Simulation summary

RbNiPuS3 (Cmcm) / r2SCAN / average volume of rubidium atoms by Bader partitioning 27.8 Å³ / average volume of nickel atoms by Bader partitioning 13.0 Å³ / average volume of plutonium atoms by Bader partitioning 18.8 Å³ / average volume of sulfur atoms by Bader partitioning 29.7 Å³
Sr3BiP (Pm-3m) / r²SCAN+rVV10 / average volume of strontium atoms by Bader partitioning 23.4 Å³ / average volume of bismuth atoms by Bader partitioning 78.9 Å³ / average volume of phosphorus atoms by Bader partitioning 39.2 Å³
Ru6Ga5Ge (Cmmm) / r2SCAN / average volume of ruthenium atoms by Bader partitioning 16.0 Å³ / average volume of gallium atoms by Bader partitioning 10.8 Å³ / average volume of germanium atoms by Bader partitioning 11.9 Å³
TmMoO4Cl (C2/m) / r2SCAN / average volume of thulium atoms by Bader partitioning 12.3 Å³ / average volume of molybdenum atoms by Bader partitioning 10.9 Å³ / average volume of oxygen atoms by Bader partitioning 15.6 Å³ / average volume of chlorine atoms by Bader partitioning 29.9 Å³
Mn4OF8 (Cc) / r²SCAN+U / average volume of manganese atoms by Bader partitioning 9.5 Å³ / average volume of oxygen atoms by Bader partitioning 14.2 Å³ / average volume of fluorine atoms by Bader partitioning 15.0 Å³
AgVICl6 (P1) / r²SCAN+rVV10 / average volume of silver atoms by Bader partitioning 20.8 Å³ / average volume of vanadium atoms by Bader partitioning 9.1 Å³ / average volume of iodine atoms by Bader partitioning 36.9 Å³ / average volume of chlorine atoms by Bader partitioning 28.8 Å³
Ba2Au6ZnSi (Fm-3m) / r2SCAN / average volume of barium atoms by Bader partitioning 26.2 Å³ / average volume of gold atoms by Bader partitioning 28.3 Å³ / average volume of zinc atoms by Bader partitioning 11.9 Å³ / average volume of silicon atoms by Bader partitioning 10.1 Å³
Rb5NpS6 (C2/m) / r²SCAN+rVV10 / average volume of rubidium atoms by Bader partitioning 29.1 Å³ / average volume of neptunium atoms by Bader partitioning 16.8 Å³ / average volume of sulfur atoms by Bader partitioning 35.8 Å³
SrTa2Ir2 (I4/mmm) / r2SCAN / average volume of strontium atoms by Bader partitioning 17.8 Å³ / average volume of tantalum atoms by Bader partitioning 16.2 Å³ / average volume of iridium atoms by Bader partitioning 28.1 Å³
CsBaZnF6 (Imma) / r2SCAN / average volume of cesium atoms by Bader partitioning 36.7 Å³ / average volume of barium atoms by Bader partitioning 24.6 Å³ / average volume of zinc atoms by Bader partitioning 7.5 Å³ / average volume of fluorine atoms by Bader partitioning 16.3 Å³
KNa2TlCl6 (R3) / r²SCAN+rVV10 / average volume of potassium atoms by Bader partitioning 21.1 Å³ / average volume of sodium atoms by Bader partitioning 9.3 Å³ / average volume of thallium atoms by Bader partitioning 17.9 Å³ / average volume of chlorine atoms by Bader partitioning 34.7 Å³
Li2CaTiO4 (I-42m) / r2SCAN / average volume of lithium atoms by Bader partitioning 3.0 Å³ / average volume of calcium atoms by Bader partitioning 12.0 Å³ / average volume of titanium atoms by Bader partitioning 7.8 Å³ / average volume of oxygen atoms by Bader partitioning 15.7 Å³